First-principles data

According to LDA, TiMoS2Te2 [P-6m2] has a unit cell volume (Z = 1) of 124.1 Å³.
At the MS2 level, C14 ScFe2 [P63/mmc] shows a unit cell volume (Z = 4) of 166.1 Å³ and a volume per atom of 13.84 Å³.
According to r2SCAN, Sc4ZrHg [P4/mmm] has a unit cell volume (Z = 1) of 141.1 Å³.
According to r2SCAN, Hg4MgSe4Te [Imm2] has a unit cell volume of 605.1 Å³, a number of atoms in the cell of 20 and a volume per atom of 30.26 Å³.
According to r2SCAN+rVV10, FeCN4H7S [P-1] has a unit cell volume (Z = 2) of 285.3 Å³.
At the r2SCAN level, Pb2Cd2S3Se [P4/mmm] shows a unit cell volume of 194.5 Å³ and a number of formula units Z of 1.
According to PBE+U, SrCr2Ga2O7 [C2/c] has a unit cell volume of 703.7 Å³ and a number of atoms in the cell of 48.
According to r2SCAN, BaAgF6 [C2/m] has a unit cell volume (Z = 2) of 238.7 Å³ and a volume per atom of 14.92 Å³.
According to PBE+D3(BJ), Bi2Sb2Se3STe2 [Pm] has a unit cell volume of 283.3 Å³, a number of atoms in the cell of 10 and a volume per atom of 28.33 Å³.
At the r2SCAN+U level, RbCrUO6 [P21/c] shows a unit cell volume (36 atoms) of 587.5 Å³.
At the LDA level, La2AgCu [Amm2] shows a unit cell volume (Z = 2) of 197.0 Å³.
According to r2SCAN, NdMgPt [P-62m] has a unit cell volume (9 atoms) of 203.2 Å³ and a volume per atom of 22.58 Å³.
At the rev-vdW-DF2 level, TiRh2Zn [Fm-3m] shows a unit cell volume of 221.6 Å³, a number of formula units Z of 4 and a volume per atom of 13.85 Å³.
According to r2SCAN, LaBiO2Te [P21/m] has a unit cell volume (Z = 2) of 233.0 Å³.
According to PBEsol, LuRh2Sn [I4/mmm] has a unit cell volume (Z = 2) of 136.2 Å³.
At the LAK level, W7Co [Im-3m] (remark: doubtful) shows a unit cell volume of 256.4 Å³, a number of atoms in the cell of 16 and a volume per atom of 16.03 Å³.